DFT results

melilite-type ZnCa2Ge2O7, holes
functional: HSE06+SOC
Seebeck coefficient at 300 K and a carrier concentration of 1e+18 cm⁻³: 716 μV/K
Seebeck coefficient at 300 K and a carrier concentration of 1e+19 cm⁻³: 517 μV/K
Seebeck coefficient at 300 K and a carrier concentration of 1e+20 cm⁻³: 321 μV/K
Seebeck coefficient at 300 K and a carrier concentration of 1e+21 cm⁻³: 134 μV/K

monoclinic Ba6Te5Se [C2/m], holes
functional: r²SCAN+SOC
Seebeck coefficient at 300 K and a carrier concentration of 1e+18 cm⁻³: 494 μV/K
Seebeck coefficient at 300 K and a carrier concentration of 1e+19 cm⁻³: 299 μV/K
Seebeck coefficient at 300 K and a carrier concentration of 1e+20 cm⁻³: 126 μV/K
Seebeck coefficient at 300 K and a carrier concentration of 1e+21 cm⁻³: 46 μV/K